First-principles data

## HP2-SiS2, point defect Va_Si, site 4e at 0.06 0.14 0.34
r2SCAN with HSE06 band edges results
transition level above valence band (+2/+1): 0.70 eV
transition level below conduction band (+2/+1): 3.17 eV
transition level above valence band (+1/0): 1.00 eV
transition level below conduction band (+1/0): 2.86 eV
transition level above valence band (0/-2): 2.75 eV
transition level below conduction band (0/-2): 1.12 eV

## intermetallic SmPt4In (space group F-43m, No. 216)
r2SCAN results
field gradient Vzz (Sm): 0.00 ×10²¹ V/m²
field gradient Vzz (In): 0.00 ×10²¹ V/m²

## indium zirconium sulfide (InZr4S8) (space group F-43m, No. 216)
r2SCAN results
quadrupole coupling size (Zr): 4.84 MHz
highest NQR line (Zr): 1.45 MHz

## Tl2KRbBr2Cl2 (space group P2/m, No. 10)
LDA results
bulk modulus: 23 GPa

## calcium rhodium boride (CaRh2B2) (space group Fddd, No. 70)
r2SCAN results
shear modulus: 57.4 GPa
Young's modulus: 154 GPa
Poisson ratio: 0.34
density: 6.19 g/cm³
hydrostatic bulk modulus: 162 GPa
universal anisotropy index: 1.2

## RbLiCd3O4 (space group Cm)
HSE06 results
calculated band gap: 2.10 eV

## C8H7CoN3O2S2 (space group P-1, No. 2)
r2SCAN+rVV10 results
effective density of valence states at 300 K: 4.8e+20 per cm³
distance to the next valence band of its spin: 0.14 eV

## PrCuGe2 (space group Cmcm)
r2SCAN results
states at the Fermi level: 0.22 per eV per atom

## intermetallic TaMo2Cr (space group F-43m, No. 216)
r2SCAN results
nearest neighbours (Mo–Mo): 2.70 Å
nearest neighbours (Ta–Cr): 2.70 Å
nearest neighbours (Ta–Mo): 2.70 Å

## AgTeSe4 (space group P2/c)
r2SCAN+rVV10 results
resistivity times mean free path along worst axis: 88.8 ×10⁻¹⁶ Ω m²

## cadmium indium neptunium chloride (CdIn2NpCl8) (space group P2/m, No. 10)
r2SCAN+U results
nearest neighbours (Cd–Cl): 2.44 Å
nearest neighbours (Np–Cl): 2.60 Å
nearest neighbours (In–Cl): 3.06 Å

## hexagonal Y2O2S (space group P-3m1)
r2SCAN results
mean on site force constant (Y): 215 N/m
mean on site force constant (O): 169 N/m
mean on site force constant (S): 117 N/m

## barium palladium silicide (BaPd3Si) (space group Imma, No. 74)
r2SCAN results
electrons per atom (filled shells, Ba 5p): 6.0
band centre from the Fermi level (filled shells, Ba 5p): -13.48 eV
electrons per atom (filled shells, Pd 4d): 9.4
band centre from the Fermi level (filled shells, Pd 4d): -3.02 eV
electrons per atom (filled shells, Si 3p): 3.0
band centre from the Fermi level (filled shells, Si 3p): -3.25 eV

## Mg2TeS (space group I-42d)
r2SCAN+rVV10 and r2SCAN results
elastic constant (C11): 60.9 GPa
elastic constant (C12): 42.6 GPa
elastic constant (C13): 42.7 GPa
elastic constant (C33): 60.6 GPa
elastic constant (C44): 25.1 GPa
elastic constant (C66): 23.7 GPa

## Fr2GeSe4 (space group C2/m, No. 12)
r2SCAN+rVV10 results
field gradient Vzz (Ge): -8.42 ×10²¹ V/m²
field gradient's asymmetry (Ge): 0.31
quadrupole coupling size (Ge): 39.9 MHz
highest NQR line (Ge): 6.60 MHz

## potassium thorium chloride (K2ThCl8) (space group C2/m, No. 12)
r2SCAN+rVV10 results
electron mass (at 19° from the normal to the bc plane): 13 m_e